Simulation summary

According to r2SCAN, BeO2 in Pa-3 has a volume of the unit cell (Z = 4) of 78.17 Å³.

According to MACE-MPA-0 (machine-learned potential), Li3Co2SbO6 in C2/m has a volume of the unit cell (24 atoms) of 242.8 Å³.

According to PBE+D3(BJ), In2TeSe in R3m has a volume of the unit cell (hexagonal axes) of 385.2 Å³ and a number of formula units Z of 3.

At the B3LYP level, KCu4AsS4 in P21 (remark: it relaxed far from the starting structure) shows a volume of the unit cell (Z = 2) of 446.8 Å³.

According to HSE06, CuPt-ordered InAlP2 has a volume of the unit cell (hexagonal axes) of 275.1 Å³ and a number of formula units Z of 3.

According to mBEEF, TiPdSi in Pnma has a volume of the unit cell (Z = 4) of 173.6 Å³.

According to PBEsol, CsAlC2S5O in P1 has a volume of the unit cell (10 atoms) of 213.8 Å³ and a volume per atom of 21.38 Å³.

According to r2SCAN, KBiHf2O6 in Fm-3m has a volume of the unit cell (Z = 4) of 553.9 Å³ and a volume per atom of 13.85 Å³.

At the PBEsol level, InGaNAs in Pm shows a volume of the unit cell (12 atoms) of 224.4 Å³ and a volume per atom of 18.70 Å³.

According to r2SCAN, WO3 in R-3c (remark: doubtful: two programs disagree under PBEsol) has a volume of the unit cell (hexagonal axes) of 315.3 Å³ and a number of atoms in the cell of 24.

According to r2SCAN+rVV10, RbVCl6 in R-3 has a volume of the unit cell (hexagonal axes, Z = 3) of 597.8 Å³.

According to PET-OMAD-S (machine-learned potential), Cu2AuZn3 in P4/mmm (remark: doubtful: it relaxed to a cell whose proportions differ from the given one's by over 8%) has a volume of the unit cell of 79.89 Å³ and a number of atoms in the cell of 6.

At the WC level, Mo3Pb in Pm-3n shows a volume of the unit cell (8 atoms) of 134.9 Å³.

According to r2SCAN+rVV10, RbKS in Pnma has a volume of the unit cell (Z = 4) of 379.8 Å³ and a volume per atom of 31.65 Å³.

According to SevenNet-0 (machine-learned potential), CaWO4 in I41/amd has a volume of the unit cell of 380.1 Å³ and a number of formula units Z of 4.

According to PBE+U, La3CoSnO8 in Cmcm has a volume of the unit cell (Z = 4) of 789.4 Å³ and a volume per atom of 15.18 Å³.

At the r2SCAN+U level, Fe2GaMoO6 in R3 shows a volume of the unit cell (hexagonal axes, 30 atoms) of 315.9 Å³ and a volume per atom of 10.53 Å³.

According to SevenNet-l3i5 (machine-learned potential), Mg3Pb3S4Se2 in Cm has a volume of the unit cell of 568.2 Å³ and a number of atoms in the cell of 24.

At the GFN1-xTB (tight binding) level, Al6As5Sb in Pm shows a volume of the unit cell (Z = 1) of 267.1 Å³.

According to r2SCAN, L12 Pd3Au in Pm-3m has a volume of the unit cell of 62.28 Å³ and a number of atoms in the cell of 4.

According to r2SCAN, Ti5Fe2SiC5 in P4/mmm has a volume of the unit cell of 137.9 Å³ and a number of atoms in the cell of 13.

According to BEEF-vdW, LaNi12B6 in Cmc21 has a volume of the unit cell (Z = 4) of 801.8 Å³ and a volume per atom of 10.55 Å³.

At the r2SCAN+rVV10 level, La2Se3 in P21/m shows a volume of the unit cell of 302.3 Å³ and a number of atoms in the cell of 10.

At the PBEsol level, Cd2Hg3SeTe4 in Imm2 shows a volume of the unit cell (20 atoms) of 665.7 Å³.